DFT results

* La2O12Re4Sr (Pm, no. 6): HSE06 largest atomic moment 1.26 μB, magnetisation 0.00 T, lead of parallel spins over the best other order -403 meV per magnetic atom
* CuPdSn2 (P-3m1, no. 164): r²SCAN wavelength (dip in reflectance) 740 nm, reflectance (dip in reflectance) 68 %
* Na2MgGeO4 (Pc), at 300 K: r²SCAN frequency below which heat is carried (50%) 62 cm-1, frequency below which heat is carried (90%) 152 cm-1
* LaSe3Y (Pnma, no. 62), 300 K: r²SCAN+rVV10 frequency below which heat is carried (50%) 53 cm-1, frequency below which heat is carried (90%) 126 cm-1
* Ag2GeS3SeSr (P1, no. 1): HSE06+SOC undoped conductivity over relaxation time (best conducting, 600 K) 1.9e-05 ×10¹⁸ per Ω m s, undoped conductivity over relaxation time (best conducting, 900 K) 0.0020 ×10¹⁸ per Ω m s, undoped conductivity over relaxation time (second, 600 K) 1.4e-05 ×10¹⁸ per Ω m s, undoped conductivity over relaxation time (second, 900 K) 0.0015 ×10¹⁸ per Ω m s, undoped conductivity over relaxation time (third, 600 K) 8.3e-06 ×10¹⁸ per Ω m s, undoped conductivity over relaxation time (third, 900 K) 0.00091 ×10¹⁸ per Ω m s
* MgRhSi2Y (C2/m, no. 12): r²SCAN interband ε2 (0.5 eV) 34, interband ε2 (0.75 eV) 29, interband ε2 (1 eV) 25, interband ε2 (1.25 eV) 19, interband ε2 (1.5 eV) 17, interband ε2 (2 eV) 18
* cubic Laves phase CePt2: r²SCAN states at the Fermi level 0.45 per eV per atom
* Ba2AgLiTe2F2 (P-4m2), +4.5% shear strain between [001] and [100]: r²SCAN onset of strong absorption (10 per μm) 3.226 eV, reflectance at 589 nm 18.88 %, refractive index at 589 nm 2.537, extinction coefficient at 589 nm 0.000, refractive index at 193 nm 1.351, extinction coefficient at 193 nm 1.548